crystal	space group	method	remark	result
Ru2B3	P63/mmc	r²SCAN	-	cell volume 93.60 Å³; number of atoms in the cell 10
tetragonal YSn₄As₅	I4/m	r²SCAN	-	cell volume (Z = 2) 485.2 Å³
tetragonal Hf₂RuPdAs₂	I4̄2d	GGA-PBEsol	-	cell volume (24 atoms) 439.9 Å³; volume per atom 18.33 Å³
Cu2CdGeS2Te2	Fmm2	PET-OMat-S (machine-learned potential)	-	cell volume (32 atoms) 787.7 Å³
rhombohedral MnCo₂Zn	R3̄m	r²SCAN	not the ground state; doubtful	cell volume (hexagonal axes) 141.4 Å³; number of atoms in the cell 12
Mn2IrCo2PdGa2	P-4m2	SevenNet-l3i5 (machine-learned potential)	-	cell volume (8 atoms) 106.3 Å³
orthorhombic Mn₂FeGe₃	Cmmm	GGA-PBEsol	-	cell volume (12 atoms) 171.2 Å³; volume per atom 14.27 Å³
tetragonal beryllium orthosilicate	I4̄2d	r²SCAN	-	cell volume 226.8 Å³; number of atoms in the cell 28
cubic Zr₃Si	Pm3̄n	r2SCAN+SOC	-	cell volume (Z = 2) 160.7 Å³; volume per atom 20.08 Å³
orthorhombic V₂RuIr	Amm2	r²SCAN	-	cell volume (Z = 4) 217.3 Å³
triclinic BPS₃O	P1	GGA-PBEsol	-	cell volume (6 atoms) 100.6 Å³
trigonal K₃Li(SeO₃)₂	P3̄m1	r²SCAN	-	cell volume 199.2 Å³; number of formula units Z 1